We ran r²SCAN+rVV10 on V3Ni2Si [Fd-3m] and found that its total spin moment is 5.00 μB/formula unit.

When Ag$_{2}$S [I4$_{1}$/amd, No. 141] is calculated with r²SCAN+D4, the total spin moment is 0.00 μB/formula unit.

We ran PBE0 on post-perovskite CaIrO$_{3}$ (remark: in its own antiferromagnetic order) and found that its total spin moment is 0.00 μB/formula unit.

When NaMn$_{2}$F$_{7}$ [Cmmm, No. 65] is calculated with r²SCAN, the total spin moment is 0.00 μB/formula unit.

When Ti2Pd2InGa [P-6m2] is calculated with r²SCAN, the total spin moment is 0.00 μB/formula unit.

When MnFeCu$_{2}$Te$_{4}$ [P-42m, No. 111] is calculated with GGA-PBEsol, the total spin moment is 0.00 μB/formula unit.

We ran r²SCAN on CrIr$_{7}$N$_{16}$ [P1, No. 1] and found that its total spin moment is 0.00 μB/formula unit.

When HgSn$_{3}$SbAs [P2$_{1}$/m, No. 11] is calculated with r²SCAN+rVV10, the total spin moment is 0.00 μB/formula unit.

We ran r²SCAN+U on rhombohedral pyrochlore La$_{3}$Co$_{2}$Sb$_{3}$O$_{14}$ (remark: the magnetic order is undecided) and found that its total spin moment is 0.00 μB/formula unit.

We ran r²SCAN on Sr2La2Fe8Ge3Si5 [P4mm] and found that its total spin moment is 0.00 μB/formula unit.

We ran GGA-PBE on BaCO$_{3}$ [P2$_{1}$3, No. 198] and found that its total spin moment is 0.00 μB/formula unit.

We ran HSE06+D3 on Y$_{2}$CI$_{2}$ [R-3m, No. 166] and found that its total spin moment is 0.00 μB/formula unit.